First-principles data

Crystal & Space group & Theory & Remark & net magnetisation per formula unit [μB] \\
\hline
weberite-type Na2Te2O7 & - & r2SCAN+rVV10 & - & 0.00 \\
Mn9Fe3Co2Ge2 & Pm & r2SCAN meta-GGA & doubtful; another spin order may be lower & 29.03 \\
Rb2AgFeF6 & Fm-3m & GGA-PBE & - & 0.00 \\
Rb5O & P-6 & optB86b-vdW & - & 0.00 \\
Na2PuSe3 & C2/m & r2SCAN+rVV10 & - & 0.00 \\
pyrochlore Ru2Ca2O7 & - & r2SCAN meta-GGA & - & 0.00 \\
Fe2As3O10 & P21/m & r2SCAN meta-GGA & - & 0.00 \\
GaCo4Fe2As & P4/mmm & r2SCAN meta-GGA & - & 12.0 \\
CaGdGaHfO6 & Pc & r2SCAN meta-GGA & the magnetic order is undecided & 7.0 \\
Pd3CoTi8 & P4/mmm & r2SCAN meta-GGA & - & 0.00 \\
AlSbO3 & R-3 & r2SCAN+D4 & - & 0.00 \\
PdFe3 & P4/nmm & r2SCAN meta-GGA & the magnetic order is undecided & 0.00 \\
Ga2Co3IrMn2 & P-4m2 & GGA-PBEsol & - & 8.13 \\
Tc4BaP2 & Cmmm & r2SCAN meta-GGA & - & 0.00 \\
monoclinic copper monoxide & C2/c & r2SCAN+U & - & 0.00 \\
RhNiKCl6 & P-31m & OFR2 & another spin order may be lower & 2.00 \\
VTiMgO4 & Cm & EV93 & not the ground state & 2.39 \\
Mg2LiSb & Fm-3m & r2SCAN meta-GGA & - & 0.00 \\
ErAuAg & I4mm & r2SCAN meta-GGA & another spin order may be lower & 2.87 \\
Ga2YLaCa2O8 & Pmc21 & r2SCAN meta-GGA & - & 0.00 \\
marcasite FeS2 & Pnnm & r2SCAN+rVV10 & - & 0.00 \\
Co5Pt & P-62m & GGA-PBEsol & - & 8.52 \\
Ti2VSnSe8 & P-3m1 & PBE+D3(BJ) & another spin order may be lower & 1.07 \\
VMnCuSe4 & Pm & r2SCAN+rVV10 & - & 5.03 \\
LuCoF6 & R-3 & r2SCAN meta-GGA & another spin order may be lower & 4.0 \\
Al8Lu3Tm & P3m1 & r2SCAN meta-GGA & 4f moments left out & 0.00 \\
Mn6Cu2Ga & I4/mmm & r2SCAN meta-GGA & - & 0.00 \\
Rb2TeO4 & P21/c & r2SCAN+rVV10 & - & 0.00 \\
ULi2Rb3Br9 & P-3m1 & r2SCAN+U & - & 2.00 \\
Fe2Ca2O7 & Imma & r2SCAN+U & - & 0.00 \\
Ni2Pd & P-3m1 & r2SCAN meta-GGA & - & 1.87 \\
Ag2Hf2N & P-3m1 & r2SCAN meta-GGA & - & 0.00 \\